Simulation summary

compound, symmetry, method, result
La2PtCu4Ge3, P-4m2, r²SCAN, unscreened plasma energy of free electrons 4.10 eV; least unscreened plasma energy over polarisations 3.11 eV; lowest plasmon 14.15 eV; plasmonic quality −ε1/ε2 at 633 nm 0.27; sunlight absorbed by an opaque piece 42 %; daylight through a 10 nm film 30 %
Ba2Zn2I, R-3m, r²SCAN+rVV10, unscreened plasma energy of free electrons 2.83 eV; least unscreened plasma energy over polarisations 1.52 eV; lowest plasmon 10.47 eV; plasmonic quality −ε1/ε2 at 633 nm 0.24; sunlight absorbed by an opaque piece 54 %; daylight through a 10 nm film 59 %
HfPt8Cu2, C2/m, r²SCAN, unscreened plasma energy of free electrons 2.97 eV; least unscreened plasma energy over polarisations 2.82 eV; plasmonic quality −ε1/ε2 at 633 nm 0.46; sunlight absorbed by an opaque piece 33 %; daylight through a 10 nm film 19 %; width of hyperbolic range 0.00 eV
CaRh2Ga2, I4/mmm, r²SCAN, unscreened plasma energy of free electrons 3.09 eV; least unscreened plasma energy over polarisations 2.61 eV; lowest plasmon 13.58 eV; plasmonic quality −ε1/ε2 at 633 nm 0.15; sunlight absorbed by an opaque piece 40 %; daylight through a 10 nm film 27 %
Y2Rh5InGe2, P4/mbm, r²SCAN, unscreened plasma energy of free electrons 3.20 eV; least unscreened plasma energy over polarisations 1.63 eV; lowest plasmon 13.40 eV; plasmonic quality −ε1/ε2 at 633 nm 0.01; sunlight absorbed by an opaque piece 45 %; daylight through a 10 nm film 28 %
BaMgAlSi2, I-4m2, r²SCAN, unscreened plasma energy of free electrons 4.15 eV; least unscreened plasma energy over polarisations 3.08 eV; lowest plasmon 12.47 eV; sunlight absorbed by an opaque piece 50 %; daylight through a 10 nm film 26 %; width of hyperbolic range 0.00 eV
Ba2Pd5Si4, Cmce, r²SCAN, unscreened plasma energy of free electrons 2.93 eV; least unscreened plasma energy over polarisations 2.45 eV; lowest plasmon 12.19 eV; plasmonic quality −ε1/ε2 at 633 nm 0.11; sunlight absorbed by an opaque piece 50 %; daylight through a 10 nm film 38 %
Ta2WFe, P4/mmm, r²SCAN, unscreened plasma energy of free electrons 5.41 eV; lowest plasmon 22.19 eV; sunlight absorbed by an opaque piece 40 %; daylight through a 10 nm film 16 %; width of hyperbolic range 0.00 eV; mean interband ε2 from 800 to 2500 nm 36
BaPd2In, R-3m, r²SCAN, unscreened plasma energy of free electrons 4.88 eV; least unscreened plasma energy over polarisations 2.27 eV; lowest plasmon 6.02 eV; plasmonic quality −ε1/ε2 at 633 nm 0.27; sunlight absorbed by an opaque piece 40 %; daylight through a 10 nm film 45 %
Hf2TiN, Immm, r²SCAN, unscreened plasma energy of free electrons 3.68 eV; least unscreened plasma energy over polarisations 2.93 eV; lowest plasmon 17.40 eV; sunlight absorbed by an opaque piece 46 %; daylight through a 10 nm film 24 %; width of hyperbolic range 0.11 eV
Fe4CoPtSi2, P-4m2, r²SCAN, unscreened plasma energy of free electrons 5.22 eV; least unscreened plasma energy over polarisations 5.14 eV; lowest plasmon 20.60 eV; plasmonic quality −ε1/ε2 at 633 nm 0.21; sunlight absorbed by an opaque piece 43 %; daylight through a 10 nm film 24 %
Sc5Pt2Ga5, C2/m, r²SCAN, unscreened plasma energy of free electrons 2.59 eV; least unscreened plasma energy over polarisations 2.28 eV; lowest plasmon 14.30 eV; sunlight absorbed by an opaque piece 45 %; daylight through a 10 nm film 23 %; width of hyperbolic range 0.00 eV
InSb3, Amm2, r²SCAN+rVV10, unscreened plasma energy of free electrons 4.98 eV; least unscreened plasma energy over polarisations 2.77 eV; lowest plasmon 14.36 eV; plasmonic quality −ε1/ε2 at 633 nm 0.35; sunlight absorbed by an opaque piece 30 %; daylight through a 10 nm film 16 %
HfZrGa, Fmmm, r²SCAN, unscreened plasma energy of free electrons 3.95 eV; least unscreened plasma energy over polarisations 3.09 eV; lowest plasmon 16.53 eV; sunlight absorbed by an opaque piece 44 %; daylight through a 10 nm film 31 %; width of hyperbolic range 0.00 eV
Zr6CuZn, Pm-3, r²SCAN, unscreened plasma energy of free electrons 3.82 eV; lowest plasmon 16.20 eV; plasmonic quality −ε1/ε2 at 633 nm 0.46; sunlight absorbed by an opaque piece 32 %; daylight through a 10 nm film 20 %; mean interband ε2 from 800 to 2500 nm 56
TaV3Mo8, Cmmm, r²SCAN, unscreened plasma energy of free electrons 6.33 eV; least unscreened plasma energy over polarisations 5.28 eV; lowest plasmon 11.04 eV; plasmonic quality −ε1/ε2 at 633 nm 0.11; sunlight absorbed by an opaque piece 33 %; daylight through a 10 nm film 15 %
CaMg10Ag2, Fmmm, r²SCAN, unscreened plasma energy of free electrons 5.40 eV; least unscreened plasma energy over polarisations 5.28 eV; lowest plasmon 10.15 eV; plasmonic quality −ε1/ε2 at 633 nm 1.4; sunlight absorbed by an opaque piece 18 %; daylight through a 10 nm film 26 %
La4CoSnSb, Cmcm, r²SCAN, unscreened plasma energy of free electrons 2.32 eV; least unscreened plasma energy over polarisations 1.60 eV; lowest plasmon 11.04 eV; sunlight absorbed by an opaque piece 53 %; daylight through a 10 nm film 30 %; width of hyperbolic range 0.00 eV
Ni3PtSi2, P4mm, r²SCAN, unscreened plasma energy of free electrons 3.52 eV; least unscreened plasma energy over polarisations 3.13 eV; lowest plasmon 19.76 eV; sunlight absorbed by an opaque piece 45 %; daylight through a 10 nm film 24 %; width of hyperbolic range 0.00 eV
GeV4Se4S4, F-43m, r²SCAN, unscreened plasma energy of free electrons 1.77 eV; lowest plasmon 20.57 eV; sunlight absorbed by an opaque piece 67 %; daylight through a 10 nm film 55 %; mean interband ε2 from 800 to 2500 nm 9.2
Sr3Co4Sn4, I-43m, r²SCAN, unscreened plasma energy of free electrons 1.77 eV; lowest plasmon 12.69 eV; plasmonic quality −ε1/ε2 at 633 nm 0.13; sunlight absorbed by an opaque piece 47 %; daylight through a 10 nm film 30 %; mean interband ε2 from 800 to 2500 nm 33
MnFe3, I4/mmm, r²SCAN, unscreened plasma energy of free electrons 4.66 eV; lowest plasmon 8.82 eV; plasmonic quality −ε1/ε2 at 633 nm 0.02; sunlight absorbed by an opaque piece 39 %; daylight through a 10 nm film 32 %; width of hyperbolic range 0.00 eV
Mn3Ru4Al, Pmmm, r²SCAN, unscreened plasma energy of free electrons 4.17 eV; least unscreened plasma energy over polarisations 3.40 eV; lowest plasmon 15.50 eV; sunlight absorbed by an opaque piece 38 %; daylight through a 10 nm film 17 %; width of hyperbolic range 0.00 eV
TbCd3, Cmcm, r²SCAN, unscreened plasma energy of free electrons 4.59 eV; least unscreened plasma energy over polarisations 3.92 eV; lowest plasmon 10.55 eV; plasmonic quality −ε1/ε2 at 633 nm 0.51; sunlight absorbed by an opaque piece 37 %; daylight through a 10 nm film 31 %